| Crystal | Symmetry | Theory | Remark | Result |
|---|---|---|---|---|
| chrome carbide (Cr3C2) | Cmcm | HISS | - | unit cell volume 168.4 Å³; number of formula units Z 4 |
| Bi2Te3-type diindium tritelluride | - | optB86b-vdW | - | cell volume V (hexagonal axes, Z = 3) 459.8 Å³; volume per atom 30.65 Å³ |
| In3GaSbAs3 | Amm2 | PBEsol | - | cell volume 453.2 Å³; number of formula units Z 2 |
| SiHfSe4 | Cmmm | PET-OMAD-S (machine-learned potential) | - | unit cell volume 273.8 Å³; number of atoms in the cell 12 |
| LaFeSc2O6 | I-42m | PBEsol | not the ground state | unit cell volume 239.8 Å³; number of atoms in the cell 20 |
| HfWO5 | Cc | vdW-DF | - | unit cell volume 363.8 Å³; number of atoms in the cell 28 |
| NbRhPd2 | P4/mmm | r²SCAN | - | unit cell volume 60.00 Å³; number of atoms in the cell 4 |
| ScW4N6 | P-31m | r²SCAN | - | cell volume (22 atoms) 234.5 Å³ |
| In3Al2P3As2 | R3m | PET-OMAD-S (machine-learned potential) | - | cell volume (hexagonal axes) 731.5 Å³; number of formula units Z 3; volume per atom 24.38 Å³ |
| CoAgCu5 | R3m | PBEsol | - | cell volume V (hexagonal axes, 21 atoms) 253.5 Å³ |
| Zr2AuAl3 | R-3m | r²SCAN | - | cell volume V (hexagonal axes) 318.2 Å³; number of formula units Z 3; volume per atom 17.68 Å³ |
| InGa2AlAs4 | Cm | r²SCAN | - | conventional cell volume 386.8 Å³; number of atoms in the cell 16; volume per atom 24.17 Å³ |
| delafossite YCuO2 | R-3m | PBEsol | - | conventional cell volume (hexagonal axes) 180.8 Å³; number of formula units Z 3 |
| CuCdF4 | R-3 | PBE | - | conventional cell volume (hexagonal axes, 54 atoms) 864.5 Å³ |
| C5H6N2O5 | P-1 | PET-OMAD-S+D3(BJ) (machine-learned potential) | - | unit-cell volume 327.6 Å³; number of atoms in the cell 36; volume per atom 9.101 Å³ |
| WO3 | P4/nmm | PET-MAD-S 1.6 (machine-learned potential) | - | volume of the unit cell (Z = 2) 111.1 Å³ |